According to r²SCAN with HSE06 band edges, S on F's site in CsSi(P2O7)F (P21) (in the growth that favours it most) (remark: further charges may be stable) has a formation energy in the +3 charge state with the Fermi level at the valence band maximum of -2.03 eV, a formation energy in the +2 charge state with the Fermi level at the valence band maximum of -0.85 eV, a formation energy in the 0 charge state with the Fermi level at the valence band maximum of 2.37 eV and a formation energy in the -1 charge state with the Fermi level at the valence band maximum of 6.23 eV.
According to r²SCAN with HSE06 band edges, the As(P) defect in Cd2Si2AsP3 (#5) (4c site (0.25, 0.24, 0.3), most favorable growth conditions for this defect) has a formation energy in the 0 charge state with the Fermi level at the valence band maximum of 0.03 eV.